Formula, Space group, Case, Theory, Result, experiment
V4Pd, Fmmm, -, DFT (r2SCAN), convex hull distance ΔE_hull 48 meV per atom; E_coh 4.65 eV/atom; density of states at the Fermi energy 1.11 per eV per atom; bare Sommerfeld coefficient 13.05 mJ/(mol K²); density 7.60 g/cc, -
GaCrMoTe4, P3m1, -, "PET-OMat, harmonic, on a structure that the potential relaxed and DFT didn't", "ω_upper/ω_lower of the lowest phonon gap (MLIP, 1 if none) 1.04; zero-point vibrational energy (ZPVE) from a machine-learning interatomic potential 25.2 meV per atom; vibrational entropy at 298 K by a learned potential 276.5 J/(mol K)", -
Ba5PdAu2O, Cmc21, -, DFT (r2SCAN), convex hull distance ΔE_hull 36 meV per atom; E_coh 3.74 eV/atom; density of states at the Fermi energy 0.43 per eV per atom; bare Sommerfeld coefficient 9.09 mJ/(mol K²); density 6.38 g/cc; heat of formation with spin-orbit effects included -1.075 eV/atom, -
SrZn6Ga2, P4/mmm, -, DFT (r2SCAN), convex hull distance ΔE_hull 94 meV per atom; E_coh 2.01 eV/atom; density of states at the Fermi energy 0.26 per eV per atom; bare Sommerfeld coefficient 5.40 mJ/(mol K²); density 6.57 g/cc, -
PrCo2Ge2, I4/mmm, -, DFT (r2SCAN), convex hull distance ΔE_hull 0.0 meV per atom; density of states at the Fermi energy 0.56 per eV per atom; bare Sommerfeld coefficient 6.55 mJ/(mol K²); density 7.94 g/cc; total magnetization excluding 4f moments 0.00 μB per formula unit, -
LaMg2Cu2Sn2, R-3m, -, DFT (r2SCAN), convex hull distance ΔE_hull 46 meV per atom; E_coh 3.48 eV/atom; density of states at the Fermi energy 0.24 per eV per atom; bare Sommerfeld coefficient 3.92 mJ/(mol K²); density 5.96 g/cc; heat of formation with spin-orbit effects included -0.388 eV/atom, -
Hg2USe2, C2/m, -, r²SCAN+rVV10, convex hull distance ΔE_hull 95 meV per atom; E_coh 3.39 eV/atom; density of states at the Fermi energy 0.41 per eV per atom; bare Sommerfeld coefficient 4.80 mJ/(mol K²); density 9.37 g/cc; heat of formation with spin-orbit effects included -0.797 eV/atom, -
TiW7, P4/mmm, -, DFT (r2SCAN), heat capacity Cv at 50 K 42.4 J/(mol K); heat capacity Cv at 100 K 120.0 J/(mol K); heat capacity Cv at 200 K 172.8 J/(mol K); heat capacity Cv at 298 K 186.4 J/(mol K); heat capacity Cv at 600 K 196.0 J/(mol K); heat capacity Cv at 1000 K 198.4 J/(mol K), -
Nd2Pd3Sb4, P4/nmm, -, "PET-OMat, harmonic, at constant volume, on a structure that the potential relaxed and DFT didn't", MLIP harmonic CV(298 K) 219.6 J/(mol K), -
YMn6Sn4Ge2, P6/mmm, -, DFT (r2SCAN), convex hull distance ΔE_hull 11 meV per atom; E_coh 3.65 eV/atom; density of states at the Fermi energy 0.52 per eV per atom; bare Sommerfeld coefficient 16.0 mJ/(mol K²); density 7.41 g/cc; heat of formation with spin-orbit effects included -0.246 eV/atom, -
Mg2Pd8As, Immm, -, DFT (r2SCAN), convex hull distance ΔE_hull 57 meV per atom; E_coh 4.00 eV/atom; density of states at the Fermi energy 0.32 per eV per atom; bare Sommerfeld coefficient 8.2 mJ/(mol K²); density 9.42 g/cc, -
KCeCoSe3, Cmcm, -, r²SCAN+rVV10, convex hull distance ΔE_hull 36 meV per atom; E_coh 4.48 eV/atom; density of states at the Fermi energy 0.40 per eV per atom; bare Sommerfeld coefficient 5.70 mJ/(mol K²); density 4.80 g/cc, -
La5Al9, R-3m, -, DFT (r2SCAN), convex hull distance ΔE_hull 18 meV per atom; E_coh 4.23 eV/atom; density of states at the Fermi energy 0.67 per eV per atom; bare Sommerfeld coefficient 22.1 mJ/(mol K²); density 4.71 g/cc, -
LaB2C2, P4/mbm, -, DFT (r2SCAN), heat capacity Cv at 50 K 10.5 J/(mol K); heat capacity Cv at 100 K 25.5 J/(mol K); heat capacity Cv at 200 K 51.5 J/(mol K); heat capacity Cv at 298 K 71.5 J/(mol K); heat capacity Cv at 600 K 103.5 J/(mol K); heat capacity Cv at 1000 K 116.0 J/(mol K), -
CsBi(SeO4)2, R-3, -, DFT (r2SCAN), vib. entropy (50 K) 76 J/(mol K); vib. entropy (100 K) 152 J/(mol K); vib. entropy (200 K) 268 J/(mol K); vib. entropy (298 K) 353 J/(mol K); vib. entropy (600 K) 530 J/(mol K); vib. entropy (1000 K) 674 J/(mol K), -
V2GeC MAX phase, -, -, r²SCAN with the coupling to phonons, electronic specific heat coefficient γ calculated with r2SCAN 9.52 mJ/(mol K²), "Sommerfeld coefficient = 19 mJ/(mol K²) (MAX phase, low-temperature heat capacity)"
Sr2Pd8P, Amm2, -, DFT (r2SCAN), convex hull distance ΔE_hull 0.0 meV per atom; E_coh 4.23 eV/atom; density of states at the Fermi energy 0.43 per eV per atom; bare Sommerfeld coefficient 11.1 mJ/(mol K²); density 8.58 g/cc, -
La6MgFe2, Immm, -, DFT (r2SCAN), convex hull distance ΔE_hull 103 meV per atom; E_coh 3.78 eV/atom; density of states at the Fermi energy 0.86 per eV per atom; bare Sommerfeld coefficient 18.18 mJ/(mol K²); density 5.81 g/cc, -
CoCuSn2, P-6m2, "(11-20) surface, 6.0 Å thick", PBEsol+DMFT, Sommerfeld coefficient γ 10.704 mJ/(mol K²), -
CaInN, P4/nmm, -, PET-OMAD-S (machine-learned potential), lowest ω_opt(Γ) (< 0 if imaginary) 104.9 cm-1; average linear CTE at room temperature 13.10 ppm/K; linear thermal expansion coefficient perpendicular to the c axis at room temperature 14.54 ppm/K; linear expansion coefficient α∥c at room temperature 10.24 ppm/K; thermodynamic Grüneisen parameter γth at room temperature 1.445; heat capacity Cp at room temperature 67.14 J/(mol K), -
CdSe, P42/mnm, -, DFT (PBEsol), lowest ω_opt(Γ) (< 0 if imaginary) 12.44 cm-1; average linear CTE at room temperature 2.296 ppm/K; thermodynamic Grüneisen parameter γth at room temperature 0.238; heat capacity Cp at room temperature 48.20 J/(mol K); entropy S at T = 298.15 K 87.78 J/(mol K), "CdSe (P63mc): linear thermal expansion coefficient = 3.8 10⁻⁶/K (300 K); CdSe (hexagonal, P63mc): standard entropy = 83.3 J/(mol K) (298 K); CdSe (wurtzite, P63mc): heat capacity = 48.8 J/(mol K) (298 K)"
Cs2PdC2, P-3m1, -, DFT (r2SCAN), vib. entropy (50 K) 50.5 J/(mol K); vib. entropy (100 K) 97.0 J/(mol K); vib. entropy (200 K) 157.5 J/(mol K); vib. entropy (298 K) 198.0 J/(mol K); vib. entropy (600 K) 276.0 J/(mol K); vib. entropy (1000 K) 336.0 J/(mol K), -
Ta5Mo, Cmmm, -, PBEsol+DMFT, Sommerfeld coefficient γ 15.858 mJ/(mol K²), -
1T-NiTe2, P-3m1, -, PET-OMAD-S (machine-learned potential), average linear CTE at room temperature 16.57 ppm/K; thermodynamic Grüneisen parameter γth at room temperature 1.810; heat capacity Cp at room temperature 73.77 J/(mol K); entropy S at T = 298.15 K 118.05 J/(mol K), "heat capacity = 75.93 J/(mol K) (CdI2 type, 298.15 K, calorimetry), standard entropy = 28.76 cal/(mol K) (298 K)"